First-principles data

antiperovskite Sr$_3$BiN(110) with a cubic LaRh$_2$(110) overlayer | r²SCAN+rVV10 (remark: this method failed a lab check: work of separation) | work of separation: 2.01 J/m²
L12 NbIr$_3$(100) with an orthorhombic Ru$_4$Si$_3$(001) overlayer | r²SCAN+rVV10 | work of separation: 4.99 J/m² | shortest distance across: 2.26 Å | contact potential: -0.54 eV
orthorhombic Ta$_3$N$_5$(110) with a cubic LaN(100) overlayer | r²SCAN+rVV10 | work of separation: 1.63 J/m² | shortest distance across: 2.02 Å | interface dipole: -2.64 eV
trigonal HfS$_2$(0001) with a cubic SrCl$_2$(111) overlayer | r²SCAN+rVV10 | work of separation: 0.17 J/m² | shortest distance across: 3.28 Å | interface dipole: -0.08 eV